Calculated properties

With r2SCAN+U+rVV10, we obtain for CoMoTeO6 (P21212, no. 18) a vib. free energy (50 K) of 67 meV atom⁻¹, a vib. free energy (100 K) of 65 meV atom⁻¹, a vib. free energy (200 K) of 54 meV atom⁻¹, a vib. free energy (298 K) of 36 meV atom⁻¹, a vib. free energy (600 K) of -56 meV atom⁻¹ and a vib. free energy (1000 K) of -232 meV atom⁻¹. With r2SCAN+rVV10, we obtain for RbKZn2Sb2 (P-3m1) a vib. free energy (50 K) of 19 meV atom⁻¹, a vib. free energy (100 K) of 12 meV atom⁻¹, a vib. free energy (200 K) of -17 meV atom⁻¹, a vib. free energy (298 K) of -57 meV atom⁻¹, a vib. free energy (600 K) of -226 meV atom⁻¹ and a vib. free energy (1000 K) of -509 meV atom⁻¹. Calculations on Sr3Bi2Se6 (R-3m) with r2SCAN+rVV10 yield a vib. free energy (50 K) of 20 meV atom⁻¹, a vib. free energy (100 K) of 13 meV atom⁻¹, a vib. free energy (200 K) of -14 meV atom⁻¹, a vib. free energy (298 K) of -53 meV atom⁻¹, a vib. free energy (600 K) of -216 meV atom⁻¹ and a vib. free energy (1000 K) of -493 meV atom⁻¹. With r2SCAN+U, we obtain for Ni5O8 (R-3m, no. 166) a vib. free energy (50 K) of 81 meV atom⁻¹, a vib. free energy (100 K) of 80 meV atom⁻¹, a vib. free energy (200 K) of 75 meV atom⁻¹, a vib. free energy (298 K) of 64 meV atom⁻¹, a vib. free energy (600 K) of -3 meV atom⁻¹ and a vib. free energy (1000 K) of -145 meV atom⁻¹. With r2SCAN, we obtain for Pb2As3O6Br (P21/m, no. 11) a vib. free energy (50 K) of 51 meV atom⁻¹, a vib. free energy (100 K) of 47 meV atom⁻¹, a vib. free energy (200 K) of 28 meV atom⁻¹, a vib. free energy (298 K) of 2 meV atom⁻¹, a vib. free energy (600 K) of -119 meV atom⁻¹ and a vib. free energy (1000 K) of -335 meV atom⁻¹. With r2SCAN+U, we obtain for ZnCoGeO4 (P4122, no. 91) a vib. free energy (50 K) of 70 meV atom⁻¹, a vib. free energy (100 K) of 68 meV atom⁻¹, a vib. free energy (200 K) of 61 meV atom⁻¹, a vib. free energy (298 K) of 47 meV atom⁻¹, a vib. free energy (600 K) of -33 meV atom⁻¹ and a vib. free energy (1000 K) of -194 meV atom⁻¹. Calculations on BeCdSn2As4 (I-4, no. 82) with r2SCAN+rVV10 yield a vib. free energy (50 K) of 34 meV atom⁻¹, a vib. free energy (100 K) of 29 meV atom⁻¹, a vib. free energy (200 K) of 9 meV atom⁻¹, a vib. free energy (298 K) of -21 meV atom⁻¹, a vib. free energy (600 K) of -157 meV atom⁻¹ and a vib. free energy (1000 K) of -395 meV atom⁻¹. Calculations on BaScSe2F (P4/mmm) with r2SCAN yield a vib. free energy (50 K) of 29 meV atom⁻¹, a vib. free energy (100 K) of 24 meV atom⁻¹, a vib. free energy (200 K) of 2 meV atom⁻¹, a vib. free energy (298 K) of -31 meV atom⁻¹, a vib. free energy (600 K) of -175 meV atom⁻¹ and a vib. free energy (1000 K) of -424 meV atom⁻¹. Calculations on Ba2InTiS5 (Cmc21, no. 36) with r2SCAN+rVV10 yield a vib. free energy (50 K) of 33 meV atom⁻¹, a vib. free energy (100 K) of 29 meV atom⁻¹, a vib. free energy (200 K) of 9 meV atom⁻¹, a vib. free energy (298 K) of -20 meV atom⁻¹, a vib. free energy (600 K) of -154 meV atom⁻¹ and a vib. free energy (1000 K) of -390 meV atom⁻¹. With r2SCAN, we obtain for SrBi2O6 (P-31m) a vib. free energy (50 K) of 58 meV atom⁻¹, a vib. free energy (100 K) of 55 meV atom⁻¹, a vib. free energy (200 K) of 43 meV atom⁻¹, a vib. free energy (298 K) of 23 meV atom⁻¹, a vib. free energy (600 K) of -77 meV atom⁻¹ and a vib. free energy (1000 K) of -266 meV atom⁻¹. With r2SCAN+rVV10, we obtain for C6H10CdCl4N2 (P21/c, no. 14) a vib. free energy (50 K) of 196 meV atom⁻¹, a vib. free energy (100 K) of 194 meV atom⁻¹, a vib. free energy (200 K) of 186 meV atom⁻¹, a vib. free energy (298 K) of 173 meV atom⁻¹, a vib. free energy (600 K) of 112 meV atom⁻¹ and a vib. free energy (1000 K) of -8 meV atom⁻¹. Calculations on Bi4Ir2O11 (P-1, no. 2) with r2SCAN yield a vib. free energy (50 K) of 57 meV atom⁻¹, a vib. free energy (100 K) of 55 meV atom⁻¹, a vib. free energy (200 K) of 42 meV atom⁻¹, a vib. free energy (298 K) of 21 meV atom⁻¹, a vib. free energy (600 K) of -80 meV atom⁻¹ and a vib. free energy (1000 K) of -271 meV atom⁻¹. Calculations on NH4LiBeF4 (Pna21, no. 33) with r2SCAN yield a vib. free energy (50 K) of 167 meV atom⁻¹, a vib. free energy (100 K) of 166 meV atom⁻¹, a vib. free energy (200 K) of 158 meV atom⁻¹, a vib. free energy (298 K) of 145 meV atom⁻¹, a vib. free energy (600 K) of 77 meV atom⁻¹ and a vib. free energy (1000 K) of -57 meV atom⁻¹. Calculations on C4H8CuF2N2O2 (P21/c, no. 14) with r2SCAN+rVV10 yield a vib. free energy (50 K) of 194 meV atom⁻¹, a vib. free energy (100 K) of 193 meV atom⁻¹, a vib. free energy (200 K) of 186 meV atom⁻¹, a vib. free energy (298 K) of 175 meV atom⁻¹, a vib. free energy (600 K) of 119 meV atom⁻¹ and a vib. free energy (1000 K) of 7 meV atom⁻¹. Calculations on LiMn3(HSeO3)6(SeO3)2 (R-3, no. 148) with r2SCAN+U yield a vib. free energy (50 K) of 103 meV atom⁻¹, a vib. free energy (100 K) of 101 meV atom⁻¹, a vib. free energy (200 K) of 91 meV atom⁻¹, a vib. free energy (298 K) of 74 meV atom⁻¹, a vib. free energy (600 K) of -8 meV atom⁻¹ and a vib. free energy (1000 K) of -167 meV atom⁻¹. Calculations on ZrW2O8 (C2/m, no. 12) with r2SCAN+rVV10 yield a vib. free energy (50 K) of 72 meV atom⁻¹, a vib. free energy (100 K) of 70 meV atom⁻¹, a vib. free energy (200 K) of 59 meV atom⁻¹, a vib. free energy (298 K) of 40 meV atom⁻¹, a vib. free energy (600 K) of -50 meV atom⁻¹ and a vib. free energy (1000 K) of -225 meV atom⁻¹. With r2SCAN, we obtain for K2ZnO2 (Ibam, no. 72) a vib. free energy (50 K) of 41 meV atom⁻¹, a vib. free energy (100 K) of 37 meV atom⁻¹, a vib. free energy (200 K) of 21 meV atom⁻¹, a vib. free energy (298 K) of -6 meV atom⁻¹, a vib. free energy (600 K) of -127 meV atom⁻¹ and a vib. free energy (1000 K) of -347 meV atom⁻¹. Calculations on Na4TiO4 (P-1, no. 2) with r2SCAN yield a vib. free energy (50 K) of 57 meV atom⁻¹, a vib. free energy (100 K) of 55 meV atom⁻¹, a vib. free energy (200 K) of 45 meV atom⁻¹, a vib. free energy (298 K) of 26 meV atom⁻¹, a vib. free energy (600 K) of -70 meV atom⁻¹ and a vib. free energy (1000 K) of -254 meV atom⁻¹. Calculations on Mn2IrS4 (P4122, no. 91) with r2SCAN yield a vib. free energy (50 K) of 42 meV atom⁻¹, a vib. free energy (100 K) of 40 meV atom⁻¹, a vib. free energy (200 K) of 26 meV atom⁻¹, a vib. free energy (298 K) of 3 meV atom⁻¹, a vib. free energy (600 K) of -110 meV atom⁻¹ and a vib. free energy (1000 K) of -317 meV atom⁻¹. With r2SCAN, we obtain for Sc2Se3 (Immm, no. 71) a vib. free energy (50 K) of 29 meV atom⁻¹, a vib. free energy (100 K) of 26 meV atom⁻¹, a vib. free energy (200 K) of 6 meV atom⁻¹, a vib. free energy (298 K) of -24 meV atom⁻¹, a vib. free energy (600 K) of -161 meV atom⁻¹ and a vib. free energy (1000 K) of -402 meV atom⁻¹. With r2SCAN, we obtain for Sr2AuN (R-3m, no. 166) a vib. free energy (50 K) of 26 meV atom⁻¹, a vib. free energy (100 K) of 19 meV atom⁻¹, a vib. free energy (200 K) of -7 meV atom⁻¹, a vib. free energy (298 K) of -45 meV atom⁻¹, a vib. free energy (600 K) of -202 meV atom⁻¹ and a vib. free energy (1000 K) of -470 meV atom⁻¹. With r2SCAN+rVV10, we obtain for NaMgSb (P4/nmm, no. 129) a vib. free energy (50 K) of 26 meV atom⁻¹, a vib. free energy (100 K) of 21 meV atom⁻¹, a vib. free energy (200 K) of -1 meV atom⁻¹, a vib. free energy (298 K) of -35 meV atom⁻¹, a vib. free energy (600 K) of -181 meV atom⁻¹ and a vib. free energy (1000 K) of -436 meV atom⁻¹. With r2SCAN, we obtain for Zr3Ni20B6 (Fm-3m, no. 225) a vib. free energy (50 K) of 49 meV atom⁻¹, a vib. free energy (100 K) of 47 meV atom⁻¹, a vib. free energy (200 K) of 36 meV atom⁻¹, a vib. free energy (298 K) of 15 meV atom⁻¹, a vib. free energy (600 K) of -87 meV atom⁻¹ and a vib. free energy (1000 K) of -280 meV atom⁻¹. With r2SCAN+U, we obtain for AgNiAuF6 (P-31c, no. 163) a vib. free energy (50 K) of 41 meV atom⁻¹, a vib. free energy (100 K) of 38 meV atom⁻¹, a vib. free energy (200 K) of 21 meV atom⁻¹, a vib. free energy (298 K) of -5 meV atom⁻¹, a vib. free energy (600 K) of -125 meV atom⁻¹ and a vib. free energy (1000 K) of -343 meV atom⁻¹. Calculations on PdSnS (P213, no. 198) with r2SCAN yield a vib. free energy (50 K) of 33 meV atom⁻¹, a vib. free energy (100 K) of 30 meV atom⁻¹, a vib. free energy (200 K) of 12 meV atom⁻¹, a vib. free energy (298 K) of -16 meV atom⁻¹, a vib. free energy (600 K) of -145 meV atom⁻¹ and a vib. free energy (1000 K) of -375 meV atom⁻¹. With r2SCAN, we obtain for KLuS2 (R-3m, no. 166) a vib. free energy (50 K) of 32 meV atom⁻¹, a vib. free energy (100 K) of 28 meV atom⁻¹, a vib. free energy (200 K) of 9 meV atom⁻¹, a vib. free energy (298 K) of -20 meV atom⁻¹, a vib. free energy (600 K) of -153 meV atom⁻¹ and a vib. free energy (1000 K) of -388 meV atom⁻¹. With r2SCAN+rVV10, we obtain for MnIn2Se2S2 (C2, no. 5) a vib. free energy (50 K) of 30 meV atom⁻¹, a vib. free energy (100 K) of 25 meV atom⁻¹, a vib. free energy (298 K) of -29 meV atom⁻¹, a vib. free energy (600 K) of -171 meV atom⁻¹ and a vib. free energy (1000 K) of -418 meV atom⁻¹. With r2SCAN, we obtain for Ca2Pt2Ge (C2/c, no. 15) a vib. free energy (50 K) of 25 meV atom⁻¹, a vib. free energy (100 K) of 19 meV atom⁻¹, a vib. free energy (200 K) of -4 meV atom⁻¹, a vib. free energy (298 K) of -38 meV atom⁻¹, a vib. free energy (600 K) of -188 meV atom⁻¹ and a vib. free energy (1000 K) of -446 meV atom⁻¹. Calculations on AgInSe2 (R-3m, no. 166) with r2SCAN yield a vib. free energy (50 K) of 17 meV atom⁻¹, a vib. free energy (100 K) of 10 meV atom⁻¹, a vib. free energy (200 K) of -20 meV atom⁻¹, a vib. free energy (298 K) of -62 meV atom⁻¹, a vib. free energy (600 K) of -235 meV atom⁻¹ and a vib. free energy (1000 K) of -525 meV atom⁻¹.